Simulation summary

DFT-PBE predicts that the SrCo2Ge2 (001) surface in I4/mmm, No. 139 (no spin) has a WF of 1.70 eV.
r²SCAN+rVV10 gives Tl2PtS2 in Pnma a density of 9.26 g/cm3 and an atomisation energy per atom of 3.83 eV/atom.
DFT (LDA) predicts that alpha-diplatinum silicide has a N(E) within ~0.2 eV of EF of 0.246 states/eV per atom and a ⟨vF⟩ of 10.63 10⁵ m/s.
DFT-PBEsol predicts that RuCoNiAl3 in P4mm, No. 99 has a bulk modulus B of 192 GPa.
DFT-r2SCAN gives BaIr2Sn2 in I4/mmm, No. 139 (no spin) a bulk modulus B of 77 GPa.
DFT-r2SCAN gives Cd2SSe in P-6m2, No. 187 a density of 6.340 g/cm3, a mean nearest-neighbour (NN) spacing of 2.788 angstrom, a length of lattice vector a of 3.933 angstrom, a cell parameter along the c axis of 6.567 angstrom and an avg. NN distance at the Cd site (6 neighbors) of 2.802 angstrom.
r²SCAN+U predicts that NaBiMnO4 in P4/nmm, No. 129 has a density of 6.80 g/cm3.
DFT-PBEsol predicts that In2AlN3 in P-3m1, No. 164 (remark: without LO-TO splitting) has an ω_max(Γ) of 604 cm-1.
EAM (force field) gives AgAu in P4/mmm, No. 123 a mixing enthalpy (reference states: Au and Ag, both in space group Fm-3m) of 1.003 meV/atom.
DFT-PBEsol predicts that niccolite (nickel arsenide) has a single-crystal elastic constant C33 of 241.0 GPa, a single-crystal elastic constant C44 of 64.11 GPa, a Poisson's ratio (Voigt–Reuss–Hill average) of 0.346, a longitudinal sound velocity vl (polycrystalline) of 5.295 km/s, a vt (polycrystal) of 2.568 km/s and a ΘD (elastic) of 357.4 K.
DFT-HSE06 predicts that NaFeO3 in Pmc21, No. 26 has an atomic volume of 12.3 A^3/atom.
DFT-r2SCAN predicts that NaCaNbS4 in Pnma, No. 62 has a theoretical bandgap energy of 2.56 eV.
DFT-r2SCAN gives Sr8Al12O21Te2 in Cm a formation energy of -3.01 eV/atom.
DFT-r2SCAN gives HfTaC2 in P-3m1 a N(E) within ~0.2 eV of EF of 0.260 states/eV per atom, a ⟨vF⟩ of 6.733 10⁵ m/s, a Drude ħω_p (rms average over x, y and z) of 5.146 eV, a ħω_p,ab of 4.994 eV, a Drude ħω_p (c-axis component) of 5.439 eV and a bulk resistivity × MFP, directional mean of 13.01 10⁻¹⁶ Ω m².
r²SCAN+rVV10 gives Tl3BaInTe3 in Fmm2, No. 42 a rigidity modulus of 8 GPa and an E of 20 GPa.
vdW-DF-cx predicts that L10 NiCu in P4/mmm, No. 123 has a ⟨vF⟩ of 2.944 10⁵ m/s.